monoclinic AgAuTeS$_3$ (space group P2$_1$/m, no. 11)
functional: r2SCAN meta-GGA
shear modulus: 16.2 GPa
Young's modulus: 41.8 GPa
Poisson ratio: 0.29
density: 6.26 g/cm³
hydrostatic bulk modulus: 27.3 GPa
universal anisotropy index: 2.5

tetragonal Sr$_2$YRh$_4$Sn$_3$ (space group P$\bar{4}$m2, no. 115)
functional: r2SCAN meta-GGA
mean interband ε2 from 800 to 2500 nm: 32

CuMg5O6 (space group C2/m)
functional: r2SCAN meta-GGA
largest spin moment within a sphere: 0.67 μB

Tb2SiI2 (space group P-3m1)
functional: r²SCAN+rVV10
electron mass (in the ab plane): 0.20 m_e
electron mass (along c): 1.3 m_e

β-ZrSi (space group Cmcm, no. 63)
functional: HSE06 + spin-orbit coupling
undoped carriers of each sign (300 K): 1.5e+21 per cm³
undoped carriers of each sign (600 K): 1.5e+21 per cm³
undoped carriers of each sign (900 K): 1.6e+21 per cm³

hexagonal Y$_2$ZnIn$_3$ (space group P6$_3$/mmc, no. 194)
functional: r2SCAN meta-GGA
resistivity times mean free path along worst axis: 22.2 ×10⁻¹⁶ Ω m²

trigonal Ta$_2$W$_3$Ru$_4$ (space group P$\bar{3}$m1, no. 164)
functional: PBEsol+DMFT
largest lasting moment of a d shell in the paramagnet: 0.179 μB
largest instantaneous moment of a d shell: 1.518 μB
mass enhancement of the quasiparticles: 1.113

monoclinic KNdGeS$_4$(001) slab (space group P2$_1$, no. 4), K-terminated, with S beneath, from the bulk band edges
functional: r²SCAN+rVV10
remark: 4f levels left out
surface electron affinity: 1.81 eV

Y2ZnAl2 (space group P4/mbm)
functional: r2SCAN meta-GGA
field gradient Vzz (Y): -6.39 ×10²¹ V/m²
field gradient's asymmetry (Y): 0.34
field gradient Vzz (Zn): -0.59 ×10²¹ V/m²
field gradient's asymmetry (Zn): 0.00
quadrupole coupling size (Zn): 1.74 MHz
highest NQR line (Zn): 0.522 MHz

monoclinic Sr$_2$Ir$_2$Al$_3$ (space group C2/m, no. 12)
functional: r2SCAN meta-GGA
elastic constant (C44): 75.8 GPa
elastic constant (C55): 37.9 GPa
elastic constant (C66): 32.0 GPa
elastic constant (C15): -10.0 GPa
elastic constant (C25): 12.8 GPa
elastic constant (C35): 26.5 GPa

cubic AlS (space group Fm$\bar{3}$m, no. 225)
functional: PET-OMat-S (machine-learned potential)
longitudinal speed of sound in a polycrystal: 6.399 km/s
transverse speed of sound in a polycrystal: 2.579 km/s
elastic Debye temperature: 333.9 K

FeV2O5 (space group Cmcm)
functional: r²SCAN+U
bulk modulus: 192 GPa

rhombohedral Sc$_4$Ru$_2$CuGa (space group R$\bar{3}$m, no. 166)
functional: r2SCAN meta-GGA
energy of formation: -0.55 eV/atom

a-B$_{0.62}$Si$_{0.38}$O$_{1.69}$
functional: r2SCAN meta-GGA
remark: a learned potential made the glass
static dielectric constant: 3.870

wurtzite HgS
functional: PET-OMat-S (machine-learned potential)
shear modulus (Hill average): 16.01 GPa
Young's modulus (Hill average): 43.40 GPa
elastic constant C11: 72.08 GPa
elastic constant C12: 42.43 GPa
elastic constant C13: 34.64 GPa
elastic constant C33: 84.26 GPa

tetragonal ScMnRuSi$_2$ (space group I$\bar{4}$m2, no. 119)
functional: r2SCAN meta-GGA
density of states within about 0.4 eV of the Fermi level: 0.367 states/eV per atom
spin polarisation near the Fermi level: 14.90 %
highest zone-centre vibration of the computed cell: 480.3 cm⁻¹
largest spin moment on one atom: 3.054 μB
energy of mixing from ScMn2Si2 and ScRu2Si2 in the I4/mmm structure: -37.52 meV/atom